First-principles data

Sc2Ti5Ge2N10 (space group P-3m1) by r2SCAN+rVV10 -> shear modulus 118 GPa, Young's modulus 286 GPa
rhombohedral Al2CoFe4 (space group R-3m) by phonons alone in PBEsol, with the spins held in order, at 300 K -> phonon-limited mean free path of electrons at 300 K 5.4 nm, phonon-limited resistivity at 300 K 31.04 μΩ cm
Sc2Ru2Al (space group Immm) by r2SCAN (remark: metallic, and in good metals electrons carry most of the heat) -> bulk over shear modulus 3.82, longitudinal sound speed 5.45 km/s, transverse sound speed 2.40 km/s, mean sound speed 2.71 km/s, Debye temperature 310 K, minimum lattice thermal conductivity 0.84 W/(m K)
tetragonal Pt6NiCo (space group P4/mmm) by r2SCAN with spin–orbit coupling -> spin magnetisation 0.46 T
Sc3AuAl3Sn2 (space group P-62m) by r2SCAN -> mean Bader charge (Sc) 1.47 e, mean Bader charge (Au) -3.40 e, mean Bader charge (Al) 1.12 e, mean Bader charge (Sn) -2.19 e
monoclinic Bi2In2Sr2P (space group C2/m) by r2SCAN+rVV10 -> elastic constant (C46) -0.7 GPa
sulvanite Cu3NbS4 (space group P-43m), W on Nb's site by HSE06 -> transition level above valence band (+1/0) 1.69 eV, transition level below conduction band (+1/0) 0.94 eV
MnNb3O6 (space group C2/m) by r2SCAN+U -> energy of formation -2.62 eV per atom